## CaZn2As2 in No. 164, antisite arsenic on the zinc sublattice
r2SCAN with HSE06 band edges results
remark: further charges may be stable
transition level above valence band (+1/0): 1.27 eV
transition level below conduction band (+1/0): 0.01 eV

## Ca2Cu3AlSn4 in No. 115
optB88-vdW results
density of states within about 0.2 eV of the Fermi level: 0.281 states/eV per atom

## Ta4SiC2As in No. 187
DFT (r2SCAN) results
resistivity times mean free path along worst axis: 20.5 ×10⁻¹⁶ Ω m²

## Ti2Ir2Co2ZnAl in No. 115
DFT (PBEsol) results
remark: without LO-TO splitting
highest zone-center phonon: 366 cm-1